DFT results

Crystal & Symmetry & Theory & Magnetization M [μ_B/atom] \\
\hline
YAgPo2 & P-421m & r2SCAN+rVV10 & 0.0 \\